Computed values

Calculations on Ba₃Cu₂In₂O₅Se₂ [I4/mmm] with DFT-r2SCAN yield a volume of the unit cell of 502.0 Å³ and a number of formula units Z of 2.
With DFT-PBEsol, we obtain for the zirconium gallium carbide Zr₄GaC₃ [P6₃/mmc] a unit cell volume of 235.2 Å³ and a number of atoms in the cell of 16.
Calculations on the Mn-Ni-Ga compound MnNi₃Ga [Immm] with DFT-r2SCAN yield a unit cell volume (40 atoms) of 463.6 Å³.
With DFT-r2SCAN, we obtain for Ga₄NbO₁₆P₂V [I-4] a unit cell volume of 828.9 Å³ and a number of formula units Z of 2.
With SevenNet-0 (machine-learned potential), we obtain for Si-II a cell volume of 61.28 Å³, a number of atoms in the cell of 4 and a volume per atom of 15.32 Å³.
With DFT-PBEsol, we obtain for GaBPSb [P3m1] a volume of the unit cell (4 atoms) of 75.72 Å³.
Calculations on Ag₂In₂Se₃Te [C2] with r2SCAN+rVV10 yield a volume of the unit cell (16 atoms) of 464.3 Å³.
Calculations on the Pd-Al compound PdAl₂ [Fm-3m] with MEAM (force field) yield a conventional cell volume of 188.1 Å³, a number of formula units Z of 4 and a volume per atom of 15.68 Å³.
Calculations on HfN₂OSi [Cm] with MACE-MPA-0 (machine-learned potential) yield a unit cell volume (Z = 4) of 286.2 Å³ and a volume per atom of 14.31 Å³.
With DFT-HSE06, we obtain for double perovskite Cs₂F₆InNa a conventional cell volume of 723.4 Å³, a number of atoms in the cell of 40 and a volume per atom of 18.09 Å³.
With r2SCAN+rVV10, we obtain for cubic ZnIn2S4 [Fd-3m] a cell volume V of 1191 Å³ and a number of atoms in the cell of 56.
Calculations on Br₅ClHfRb₂ [I4mm] with rev-vdW-DF2 yield a volume of the conventional unit cell of 586.0 Å³, a number of atoms in the cell of 18 and a volume per atom of 32.56 Å³.
Calculations on NaSbSe₂ [R-3m] with r2SCAN+rVV10 yield a unit cell volume (hexagonal axes, Z = 3) of 304.4 Å³ and a volume per atom of 25.37 Å³.
With r2SCAN+rVV10, we obtain for CdI2-type Br₂Fe [P-3m1] a cell volume V of 73.80 Å³, a number of atoms in the cell of 3 and a volume per atom of 24.60 Å³.
Calculations on the lanthanum rhodium arsenide LaRhAs [I4₁md] with PET-OMat-S (machine-learned potential) yield a unit-cell volume of 268.1 Å³ and a number of formula units Z of 4.
With DFT-r2SCAN, we obtain for LaIrO3 [Pnma] a unit cell volume of 254.6 Å³ and a number of formula units Z of 4.
With MACE-MPA-0 (machine-learned potential), we obtain for the indium aluminum nitride In₃AlN₄ [R-3m] a volume of the unit cell (hexagonal axes) of 284.1 Å³, a number of atoms in the cell of 24 and a volume per atom of 11.84 Å³.
Calculations on the yttrium nickel zinc germanide YNiZnGe₂ [I-4m2] with DFT-r2SCAN yield a unit cell volume (10 atoms) of 167.5 Å³.
With PET-OMat-S (machine-learned potential), we obtain for the Ca-Al compound CaAl₂ [I4/mmm] a unit cell volume (Z = 2) of 133.1 Å³ and a volume per atom of 22.19 Å³.
With HSEsol, we obtain for cubic spinel Ga₂O₄Zn a unit-cell volume (56 atoms) of 564.5 Å³ and a volume per atom of 10.08 Å³.
With DFT-PBE, we obtain for Ba₂O₉Sn₂SrZr [P3m1] a unit cell volume (Z = 1) of 219.0 Å³.
Calculations on the strontium tin antimonide Sr₂SnSb₂ [Cmc2₁] with DFT-r2SCAN yield a unit cell volume of 698.1 Å³ and a number of formula units Z of 4.
With DFT-PBEsol, we obtain for fcc Ir [Fm-3m] a unit cell volume of 56.32 Å³ and a number of atoms in the cell of 4.
Calculations on the titanium tantalum vanadium carbide TiTa₂VC₄ [P2/m] with DFT-r2SCAN yield a unit cell volume (Z = 1) of 83.20 Å³.